## tetragonal Hf2MnCo5B2 (P4/mbm)
r2SCAN meta-GGA results
calculated density: 10.69 g cm⁻³
energy relative to competing phases: -2 meV per atom
cohesion energy: 5.68 eV/atom
N(E_F): 0.27 per eV per atom

## cubic lithium gallium nitride (Ia-3)
r2SCAN meta-GGA results
calculated density: 3.61 g cm⁻³
energy relative to competing phases: -149 meV per atom
cohesion energy: 3.52 eV/atom
experiment: density 3.35 g/cm³ (cubic, experimental, not X-ray density)